With r2SCAN+U, we obtain for Nd3Ni2TaO9 (neodymium nickel tantalum oxide) in P21/c, no. 14 an enthalpy of formation of -3.03 eV atom⁻¹.
Calculations on TcO3F in P21/c, no. 14 with r2SCAN+rVV10 yield an elastic modulus c11 of 34.1 GPa, an elastic modulus c12 of 15.1 GPa, an elastic modulus c13 of 23.0 GPa, an elastic modulus c22 of 37.1 GPa, an elastic modulus c23 of 12.9 GPa and an elastic modulus c33 of 77.9 GPa.
With r²SCAN, we obtain for the (100) surface of CaLaFe2O6 in Pmn21 (ending in 2 O over 2 Fe) a vacuum work function of 5.29 eV.
With r²SCAN, we obtain for Cr2RhPt intermetallic in I-4m2, no. 119 a D(E_F) with spin-orbit interaction of 1.02 per eV per atom and a cohesive energy with SOC of 4.54 eV atom⁻¹.
Calculations on Ba2LaTaO6 (barium lanthanum tantalum oxide) in C2/m, no. 12 with r2SCAN+D3(BJ) yield a calculated E_gap of 4.14 eV.
With r2SCAN+rVV10, we obtain for NaAgMnTe3 (sodium silver manganese telluride) in P21/m, no. 11 a principal EFG component V_zz at the Na site of 0.21 ×10²¹ V/m², an EFG asymmetry parameter η at the Na site of 0.25, a modulus of the sodium nuclear quadrupole coupling e²Qq/h of 0.522 MHz, a highest nuclear quadrupole resonance frequency of sodium of 0.264 MHz, a principal EFG component V_zz at the Ag site of -1.39 ×10²¹ V/m² and an EFG asymmetry parameter η at the Ag site of 0.32.
Calculations on PtGeS in Pca21, no. 29 with HSE06 yield a calculated lowest direct bandgap of 1.96 eV.
Calculations on MgMoB4 in Immm with r²SCAN yield an elastic modulus c11 of 590 GPa, an elastic modulus c12 of 67.4 GPa, an elastic modulus c13 of 112 GPa, an elastic modulus c22 of 614 GPa, an elastic modulus c23 of 99.5 GPa and an elastic modulus c33 of 400 GPa.